At the vdW-DF3-opt2 level, As$_{2}$GeTe$_{4}$ (R$\bar{3}$m, no. 166) shows a theoretical electronic band gap of 0.17 eV.
According to HSE06, AuCl$_{6}$Cs$_{2}$Cu (I4/mmm, no. 139) has a theoretical electronic band gap of 0.84 eV.
At the HSE06@PBE level, zircon-type yttrium orthoarsenate (I4$_{1}$/amd, no. 141) shows a theoretical electronic band gap of 5.84 eV.
At the r2SCAN level, Ag$_{2}$Gd$_{2}$Zn (P4/mbm, no. 127) shows a theoretical electronic band gap of 0.00 eV.